Calculated properties

Zn$_2$Mg$_4$Ca (Cmmm) | DFT (r2SCAN) | mean Bader effective charge Q$_B$ of Ca 1.38 e | mean Bader effective charge Q$_B$ of Mg 0.75 e | mean Bader effective charge Q$_B$ of Zn -2.19 e
Pt$_5$MnSb (P4/mmm) | DFT (r2SCAN) | mean Bader effective charge Q$_B$ of Mn 1.15 e | mean Bader effective charge Q$_B$ of Pt -0.42 e | mean Bader effective charge Q$_B$ of Sb 0.94 e
PdCd$_2$Br$_8$ (C2/m) | r2SCAN+rVV10 | mean Bader effective charge Q$_B$ of Cd 1.04 e | mean Bader effective charge Q$_B$ of Pd 0.68 e | mean Bader effective charge Q$_B$ of Br -0.35 e
LaCsSeS (R3m) | r2SCAN+rVV10 | mean Bader effective charge Q$_B$ of Cs 0.78 e | mean Bader effective charge Q$_B$ of La 1.89 e | mean Bader effective charge Q$_B$ of Se -1.31 e | mean Bader effective charge Q$_B$ of S -1.36 e
C3H5F5O2S (P21/c) | r2SCAN+rVV10 | mean Bader effective charge Q$_B$ of C 0.54 e | mean Bader effective charge Q$_B$ of H 0.22 e | mean Bader effective charge Q$_B$ of O -1.23 e | mean Bader effective charge Q$_B$ of S 3.22 e | mean Bader effective charge Q$_B$ of F -0.69 e
Pd$_6$AgYO$_8$ (Pm-3) | DFT (r2SCAN) | mean Bader effective charge Q$_B$ of Ag 0.70 e | mean Bader effective charge Q$_B$ of Y 2.22 e | mean Bader effective charge Q$_B$ of Pd 0.85 e | mean Bader effective charge Q$_B$ of O -1.00 e
Rb$_4$SeS (R-3m) | r2SCAN+rVV10 | mean Bader effective charge Q$_B$ of Rb 0.76 e | mean Bader effective charge Q$_B$ of Se -1.51 e | mean Bader effective charge Q$_B$ of S -1.54 e
Ag$_6$Ba$_5$ (Cmmm) | DFT (r2SCAN) | mean Bader effective charge Q$_B$ of Ba 1.14 e | mean Bader effective charge Q$_B$ of Ag -0.95 e
Mn$_2$Cr$_6$V (C2/m) | DFT (r2SCAN) | mean Bader effective charge Q$_B$ of V 0.51 e | mean Bader effective charge Q$_B$ of Cr 0.00 e | mean Bader effective charge Q$_B$ of Mn -0.25 e
Ni$_2$Sr$_5$Sb (I4/mcm) | DFT (r2SCAN) | mean Bader effective charge Q$_B$ of Sr 1.16 e | mean Bader effective charge Q$_B$ of Ni -1.77 e | mean Bader effective charge Q$_B$ of Sb -2.23 e
Fe$_4$MnB$_2$P (I4/mcm) | DFT (r2SCAN) | mean Bader effective charge Q$_B$ of Mn 0.64 e | mean Bader effective charge Q$_B$ of Fe 0.44 e | mean Bader effective charge Q$_B$ of B -0.70 e | mean Bader effective charge Q$_B$ of P -1.01 e
Nb$_3$CoTe$_8$ (P-6m2) | r2SCAN+rVV10 | mean Bader effective charge Q$_B$ of Co 0.11 e | mean Bader effective charge Q$_B$ of Nb 1.20 e | mean Bader effective charge Q$_B$ of Te -0.46 e